| Compound | Space group | Case | Theory | Remark | Result |
|---|---|---|---|---|---|
| Ga2HgTe3Se | #1 | - | r²SCAN+rVV10 | - | energy above the convex hull 11 meV atom⁻¹; cohesive energy 2.83 eV/atom; mass density 6.28 g/cm3; formation enthalpy with spin-orbit coupling -0.403 eV/atom |
| P63/mmc NiSb(10-11) on P4/nmm SrHCl(001) | - | - | r²SCAN+rVV10 | - | shortest interatomic distance across the interface 2.33 Å; interfacial dipole energy 0.66 eV |
| LaRh2Zn2B | P4/mmm | - | GGA-PBEsol | - | average volume per atom 16.0 Å3/atom |
| SnInKP2 | #160 | - | HSE06 hybrid DFT | - | calculated smallest valence-to-conduction band separation at the same k-point 1.26 eV |
| BeB4 | #87 | - | r²SCAN, from the optical spectrum | - | free-carrier plasma energy 13.52 eV |
| WO2F2 | #63 | - | r²SCAN + spin-orbit coupling | - | SOC-induced valence-band spin splitting 0.00 meV; spin-splitting coefficient αVB 0.00 eV Å; conduction-band spin splitting 0.00 meV; coefficient α of the linear-in-k spin splitting in the conduction band 0.00 eV Å |
| FeCoAl4 | F222 | - | r2SCAN meta-GGA | - | compression modulus 144 GPa |
| RbScGa2Cl6 | R3 | - | r²SCAN+rVV10 | - | in-plane (ab) electron effective mass 11 mₑ; electron mass parallel to the c-axis 6.2 mₑ |
| KGeBi | R3m | - | r2SCAN meta-GGA | - | mass density 5.198 g/cm3; mean nearest-neighbor separation 3.026 Å; lattice parameter along the a axis 4.263 Å; length of lattice vector c 19.53 Å; Bi-site bond length averaged over the 3 nearest neighbours 2.820 Å |
| Cs4N2Br3 | #15 | - | r²SCAN+rVV10 | - | energy above the convex hull 70 meV atom⁻¹; cohesive energy 3.31 eV/atom; mass density 3.63 g/cm3 |
| CaZrO2 | P63/mmc | temperature: 300 | Boltzmann equation in r²SCAN | - | directionally averaged lattice thermal conductivity κL at 300 K from the r2SCAN phonon BTE 27.95 W m-1 K-1; κ_lat along the lowest-conductivity axis (T = 300 K, BTE, r²SCAN) 20.38 W m-1 K-1; anisotropy factor κ_lat(max)/κ_lat(min) at T = 300 K from the BTE with the r2SCAN meta-GGA 1.56; mean relative spectral width of the phonon modes at 300 K from Boltzmann transport theory at the r²SCAN level 0.57 %; coherence fraction κC/(κP + κC) at 300 K from r2SCAN BTE calculations 0.54 % |
| Sn3Cd3Sm2 | #47 | (011) face | r²SCAN+rVV10 | - | surface energy γ 1.02 J/m2 |
| γ-Mg2GeO4(111)/hexagonal InGaO3(0001) interface | - | - | r²SCAN+rVV10 with HSE06 band edges | - | valence band offset of Mg2GeO4 with respect to InGaO3 0.51 eV; conduction band offset of Mg2GeO4 with respect to InGaO3 2.46 eV |
| TiSrSi2O7 | #63 | tin incorporated on the silicon sublattice, 1/8 substitution | HSE06 hybrid DFT | - | substitution energy E_sub 5.68 eV |
| Ag2Cu2O3 | I41/amd | - | r2SCAN meta-GGA | - | largest on-site spin moment (sphere-integrated) 0.58 μ_B; energy change from the most favourable altermagnetic order to the most favourable competing order -16 meV per magnetic atom |
| TiSc2S4 | #65 | - | GGA-PBEsol | - | ΔEf -1.86 eV/atom |
| Rh3La | #166 | (01-12) face, outermost layer 3 Rh, subsurface La | r2SCAN meta-GGA | - | direction-averaged surface stress (tensile positive) 2.3 N/m |
| Pu2S3O12 | #15 | - | r²SCAN+U | - | distance between the nearest sulfur and oxygen atoms 1.47 Å; distance between the nearest plutonium and oxygen atoms 2.33 Å |
| Fe5V4Nb | #123 | - | r2SCAN meta-GGA | - | mean imaginary part of the interband dielectric function from 800 to 2500 nm 38 |
| 4H-SiC covered by amorphous Si0.7Zn0.3O1.7 | - | - | dielectric-dependent PBE0 | a learned potential made the glass | calculated band gap of the dielectric 7.600 eV |
| Eu(OH)Br·2H2O | P4/nmm | - | r²SCAN+rVV10 | - | Eu local moment 6.81 μ_B |
| C8H18N2O4 | #12 | under 1 GPa | PET-OMat-S+D3(BJ) (machine-learned potential) | - | lowest optical phonon frequency at Γ (imaginary shown as negative) -106.4 cm-1 |
| half-Heusler MgNiSb | F-43m | (100) surface, no spin | r2SCAN meta-GGA | - | electron work function 4.05 eV |
| Cu0.625Ag0.375AlTe2 | I-42d | random alloy | HSE06 hybrid DFT | - | calculated band gap including spin-orbit coupling 2.02 eV; calculated band-gap bowing 0.18 eV |
| CuAg2F4 | #64 | (001) in-plane biaxial strain of -0.5% | HSE06 hybrid DFT | - | net spin moment 0.14 Bohr magnetons per atom |
| SnPtRuSc | #119 | - | GGA-PBEsol | - | DOS within ~0.4 eV of EF 0.294 states/eV per atom |
| TlSiTe3 | #162 | - | vdW-DF-cx | - | lowest optical phonon frequency at Γ (imaginary shown as negative) -28.63 cm-1 |
| m-ZrO2 | - | silicon incorporated on the zirconium sublattice neighboring fluorine at an interstitial site | r2SCAN meta-GGA | some electrons of Si_Zr–F_i(-3) may be the host's own; Si_Zr–F_i can rearrange into a lower defect | (3−/1−) charge transition level above the VBM 4.37 eV |
| SrBrCl | P21/m | - | r²SCAN+rVV10 | - | number of electrons in occupied 4p states per Br atom 5.8; occupied Br 4p band center relative to the valence band maximum -0.95 eV; number of electrons in occupied 3p states per Cl atom 5.8; occupied Cl 3p band center relative to the valence band maximum -1.15 eV |
| Ca4NF5 | Immm | - | r2SCAN meta-GGA | - | optical permittivity ε_opt 2.78; phonon contribution to the static permittivity 6.78; optical index n 1.67; double refraction 0.104; below-gap reflectance 0.063; electronic polarizability αe 13.3 Å³ per formula unit |
| MnSr2As2 | #72 | - | HSE06 hybrid DFT | - | optical permittivity ε_opt 7.91; optical index n 2.81; double refraction 0.193; below-gap reflectance 0.226; electronic polarizability αe 22.4 Å³ per formula unit |
| MnBaCl4 | #141 | - | r²SCAN+U+rVV10 | - | splitting between the top valence band and the next same-spin band 0.00 eV |